Computed values

HSE06 + spin-orbit coupling predicts that Mo2WSe2S4 in P3m1, trigonal has an undoped electrical conductivity over relaxation time along the a axis at 600 K of 0.00029 ×10¹⁸ per Ω m s and an undoped electrical conductivity over relaxation time along the a axis at 900 K of 0.015 ×10¹⁸ per Ω m s.

r2SCAN gives Am4Cu4K2S9 in C2/m, monoclinic a maximum ρλ over the transport axes of 117 ×10⁻¹⁶ Ω m² and a spin polarisation of the current of 100 %.

r²SCAN+rVV10 gives Sr3SnN in Pm-3m an atomic volume of 28 Å³/atom.

PBEsol gives SnSc2Se in R-3m, rhombohedral (lattice fixed to that of Sc2GeSe) a nearest-neighbor distance averaged over all atoms of 2.684 Å and a ⟨d⟩ from the Sn site to its 6 NNs of 2.789 Å.

r²SCAN+rVV10 gives Fm-3m CaF2(111) on phosphorene (remark: this method missed its lab check) an optical dielectric constant of the film along the surface normal of 2.21.

r²SCAN+rVV10 gives Ba6Hf5S16 in I4/mmm a CBM effective mass of 0.29 m₀.

r2SCAN gives Sn3Fe2Ti3 in P-62m, hexagonal a CIE L* of 78, a color coordinate a* of -2, a b* value of 2 and a chroma C* of 3.

r2SCAN gives Zn4PtSc in P6/mmm, hexagonal a nearest-neighbour spacing d(Zn–Zn) of 2.49 Å, a nearest-neighbour Pt–Zn distance of 2.82 Å and a nearest-neighbour Sc–Pt distance of 2.83 Å.

r²SCAN with HSE06 band edges gives La on Sr's site in SrBi2Nb2O9 in Cmc21 (in the growth that favours it most) (remark: further charges may be stable) a defect formation energy at the valence band maximum (q = +1) of -2.88 eV.

r2SCAN gives Cu at infinite dilution in Re3B4 in Cmcm, orthorhombic a solution enthalpy ΔH_sol of copper of 2.39 eV, an E_sol(Cu) at the solubility limit of 2.39 eV, a misfit volume of Cu of -1.2 Å^3 and an excess of the dissolution enthalpy at saturation over its element-referenced value of 0.00 eV.

r²SCAN+rVV10 shifted to the HSE06 gap predicts that KBaNpS4 in I4mm has a calculated energy difference ΔE (absorption onset minus band gap) of 0.04 eV, an E_onset (direct absorption, α = 10/μm) of 1.71 eV, a direct absorption coefficient at 589 nm of 18 per μm and an ideal solar cell efficiency for a 0.5 μm thick absorber with direct absorption only of 30.5 %.

HSE06 predicts that TlOHF2 in R3m, rhombohedral has a calculated minimum vertical gap between the valence and conduction bands of 3.07 eV.